Task: estimate the PET-OMAD-S (machine-learned potential) result for InAl<sub>2</sub>P<sub>3</sub> [Immm] (cell parameters taken from GaAl<sub>2</sub>P<sub>3</sub>).
Answer: lowest zone-centre optic mode frequency (negative when imaginary) 96.82 cm-1

Q: What does PET-MAD-S 1.6 (machine-learned potential) give for AgHBrI [Pm]?
A: The lowest zone-centre optic mode frequency (negative when imaginary) is -26.41 cm-1.

Task: estimate the DFT-HSE06 result for ZrNbSi<sub>2</sub>As<sub>2</sub> [P4mm].
Answer: lowest zone-centre optic mode frequency (negative when imaginary) 103.9 cm-1

Q: What does DFT-r2SCAN give for K<sub>2</sub>PbSnBi<sub>2</sub> [P3m1]?
A: The lowest zone-centre optic mode frequency (negative when imaginary) is 26.36 cm-1.

Q: What does PET-OMAD-S (machine-learned potential) give for Ga5AlAs4N2 [P3m1]?
A: The lowest zone-centre optic mode frequency (negative when imaginary) is 38.08 cm-1.

Q: What does AM05 give for AuSn<sub>2</sub>Sb [R-3m] (+3% isotropic strain within the (0001) plane)?
A: The lowest zone-centre optic mode frequency (negative when imaginary) is 61.85 cm-1.

Task: estimate the DFT-r2SCAN result for B<sub>2</sub>NP [R3m] ((0001) biaxial strain, ε<sub>∥</sub> = +1.5%, ε<sub>⊥</sub> = 0).
Answer: lowest zone-centre optic mode frequency (negative when imaginary) 199.9 cm-1

Task: estimate the DFT-HSE06 result for Ta<sub>2</sub>WSiC<sub>4</sub> [P3m1] (-1.6% isotropic strain within the (0001) plane).
Answer: lowest zone-centre optic mode frequency (negative when imaginary) 53.31 cm-1

Q: What does DFT (LDA) give for InGaSe<sub>2</sub>I<sub>2</sub> [Cm] (-1.5% isotropic strain within the (010) plane)?
A: The lowest zone-centre optic mode frequency (negative when imaginary) is 29.91 cm-1.

Task: estimate the PET-OMAD-S (machine-learned potential) result for A7 Sb (+1.12% shear deformation between [1-100] and [0001]).
Answer: lowest zone-centre optic mode frequency (negative when imaginary) 88.82 cm-1

Task: estimate the DFT-HSE06 result for CoNiZn<sub>2</sub> [P4/mmm].
Answer: lowest zone-centre optic mode frequency (negative when imaginary) 107.3 cm-1

Task: estimate the DFT-PBEsol result for SrLaPd<sub>2</sub>Sb<sub>2</sub> [P-3m1].
Answer: lowest zone-centre optic mode frequency (negative when imaginary) 26.40 cm-1